ZnSnF6 in R-3 by GGA-PBEsol -> unit cell volume (hexagonal axes) 329.1 Å³, number of formula units Z 3, volume per atom 13.71 Å³
AgAuAl in Cmmm by PET-OMat-S (machine-learned potential) -> unit cell volume (Z = 4) 200.8 Å³
B2 BeCo by GGA-PBEsol -> unit cell volume 16.89 Å³, number of atoms in the cell 2
C10H2F4O2Te in P-1 by HSE06+D3 -> unit cell volume 486.5 Å³, number of formula units Z 2
C$_{10}$H$_6$As$_4$O$_4$ in Fmmm by r2SCAN+D3(BJ) -> unit cell volume (96 atoms) 1405 Å³
BaPt$_3$Ga$_5$ in Cmcm by r²SCAN -> unit cell volume 701.3 Å³, number of atoms in the cell 36, volume per atom 19.48 Å³
CaCu$_2$Be$_2$Si in Cmmm by GGA-PBEsol -> unit cell volume 157.8 Å³, number of atoms in the cell 12
OsFe3B4 in Pm by GGA-PBE -> unit cell volume 68.76 Å³, number of formula units Z 1
CaLaSn in P6$_3$/mmc by r²SCAN -> unit cell volume 187.5 Å³, number of formula units Z 2
SiSn in Imm2 by PET-OMAD-S (machine-learned potential) -> unit cell volume 320.9 Å³, number of atoms in the cell 12
ordered Hf$_{2.5}$Ti$_{2.5}$Sn$_3$ in Amm2 by r²SCAN -> unit cell volume 645.1 Å³, number of atoms in the cell 32
NaLi$_3$H$_{12}$Si$_8$O$_{24}$ in P1 by GGA-PBEsol (remark: doubtful: the cell isn't fully relaxed) -> unit cell volume 490.7 Å³, number of formula units Z 1, volume per atom 10.22 Å³
Sb$_2$SeTe$_2$ in R3m by r2SCAN+D3(BJ) -> unit cell volume (hexagonal axes, Z = 3) 459.3 Å³
Sr2MgReO6 in Fm-3m by SevenNet-l3i5 (machine-learned potential) -> unit cell volume 507.9 Å³, number of formula units Z 4, volume per atom 12.70 Å³
SnPbSeTe in C2 by GGA-PBEsol -> unit cell volume 483.5 Å³, number of atoms in the cell 16
Bi$_2$Te$_2$S in R$\bar{3}$m by HSE06+D3 -> unit cell volume (hexagonal axes, 15 atoms) 442.5 Å³